Calculated properties

hybrid DFT (HSE06) predicts that Li on Al's site next to Y on Al's site in wurtzite AlN [P63mc] (remark: shallow levels aren't counted) has a lowest stable charge state q<sub>min</sub> of -2 e. DFT (r2SCAN) predicts that TiPd<sub>3</sub>Zn [C2/c] has an absorption cross section per unit volume of a small sphere in water from 400 to 700 nm of 12 μm²/μm³ and an absorption cross section per unit volume of a small sphere in water from 700 to 1350 nm of 4.4 μm²/μm³. r2SCAN+rVV10 gives RuBrCl<sub>5</sub> [C2/c] an EFG V<sub>zz</sub> (Ru) of 6.83 ×10²¹ V/m², a η of the EFG at Ru of 0.41, an abs(C<sub>Q</sub>) for Ru of 76.0 MHz, a frequency of the uppermost Ru NQR line of 22.1 MHz, an EFG V<sub>zz</sub> (Br) of 123 ×10²¹ V/m² and a η of the EFG at Br of 0.03. r2SCAN+rVV10 gives amorphous Al50La30Y13Ti7 oxide (remark: a learned potential made the glass) a harmonic specific heat at 500 K of 0.585 kJ/(kg K) and a harmonic specific heat at 600 K of 0.608 kJ/(kg K). DFT (r2SCAN) predicts that SrLaPd<sub>4</sub> [F-43m] has a spectral reflectance R(λ) at 450 nm of 43 %, a spectral reflectance R(λ) at 550 nm of 50 %, a spectral reflectance R(λ) at 633 nm of 58 % and a spectral reflectance R(λ) at 650 nm of 56 %. r2SCAN shifted to the HSE06 gap gives BaCdBe<sub>2</sub>Cl<sub>8</sub> [R-3] a refractive index in the long-wavelength limit of 1.79, an electronic contribution to the dielectric constant of 3.20, a n at 589 nm of 1.81, a Δn (long-wavelength limit) of 0.000, a Δn at 589 nm of 0.000 and an Abbe number (ν<sub>d</sub>) of 44. DFT (r2SCAN) predicts that the Ag 3d core level of ε-Ag3Sn [Pmmn] (reference: silver, in space group 225) has a core-level binding energy referenced to the Fermi level of 368.60 eV, a XPS chemical shift of 0.30 eV, an initial-state BE shift of 0.28 eV and a core-level shift due to final-state effects of 0.03 eV. DFT (r2SCAN) gives Cu<sub>2</sub>ZnO<sub>4</sub> [I4<sub>1</sub>/amd] (calculated at 300 K) a third- to second-order force ratio F<sub>3</sub>/F<sub>2</sub> in percent at classical thermal displacements of 17, a percentage of the inverse lifetime of heat-carrying phonons due to four-phonon collisions of 7 and a percentage contribution of tunneling to thermal conductivity of 2. HISS predicts that CsPbTlCl<sub>6</sub> [P312] (under biaxial strain of +2% in the (11-20) plane) has a calculated energy gap of 3.5 eV. DFT (r2SCAN) gives BaThF<sub>6</sub> [P-1] a calculated energy gap of 7.4 eV. DFT (r2SCAN) gives ScCuGe [Pnma] a resistivity × MFP, worst axis of 102 ×10⁻¹⁶ Ω m². r2SCAN+rVV10 gives α-Al(111)/hexagonal MoTe<sub>2</sub>(0001) a shortest interfacial contact distance of 3.10 Å and a potential step due to the interface dipole of -0.185 eV.